Simulation summary

Crystal; Space group; Case; Theory; Remark; Result
C8H8O2S2; P-1; -; r²SCAN+rVV10; -; electron effective mass 3.90 m_e
Ba2Ni2Ga3; C2/m; -; r²SCAN; -; "nearest neighbours (Ni–Ga) 2.43 Å; nearest neighbours (Ba–Ni) 3.14 Å"
BiAlO3(11-20) [R3c] on top of Nb2O5(100) [C2/c]; -; -; r²SCAN+rVV10; -; shortest distance across 1.82 Å
PbGe3Se4; Pm; -; derived from AMSET without the carriers' screening of phonons (r²SCAN's bands fitted to HSE06's, with spin-orbit coupling), and from the phonons' Boltzmann equation (r²SCAN+rVV10); -; peak figure of merit with holes at 600 K for the lattice scaled from 300 K 0.421
BaPbIn2N2; Imma; -; GGA-PBEsol; -; volume 21.5 Å³/atom
Rb4ThMo4O16; C2/c; self-trapped hole polaron; r²SCAN; -; "trapping energy 0.89 eV; level above valence band 2.58 eV; distortion energy 1.69 eV"
P-3m1 CaMg2As2(0001) on P63/mmc Na3P(10-10), fit 2; -; -; r²SCAN+rVV10 with HSE06 band edges; -; "valence offset (film less substrate) 0.188 eV; conduction offset (film less substrate) 0.872 eV"
GaAl6As6Sb; Cm; neutral arsenic vacancy defect (Vac_As) (site 4 of 6), 42-atom cell, from the pure elements; SOGGA; doubtful: it includes the strain energy of another functional's geometry; formation energy 3.17 eV
RbAt2F; P4/mmm; -; r²SCAN+rVV10; -; "mean Bader charge (Rb) 0.87 e; mean Bader charge (At) -0.02 e; mean Bader charge (F) -0.82 e"
GaAl2BN4; P2_1; -; r²SCAN; -; "energy above competing phases 52 meV/atom; cohesive energy 5.69 eV/atom"
Zn6GaAl; P4/mmm; -; r²SCAN; elastically unstable; "elastic constant (C11) 156 GPa; elastic constant (C12) 52.8 GPa; elastic constant (C13) 47.7 GPa; elastic constant (C33) 155 GPa; elastic constant (C44) -7.4 GPa; elastic constant (C66) -2.0 GPa"
C13H16BF2NO3; P1; -; r²SCAN+rVV10 shifted to the HSE06 gap; -; "refractive index at long wavelengths 1.73; electronic permittivity 2.99; refractive index at 589 nm 1.82; birefringence at long wavelengths 0.349; birefringence at 589 nm 0.466; Abbe number 8.9"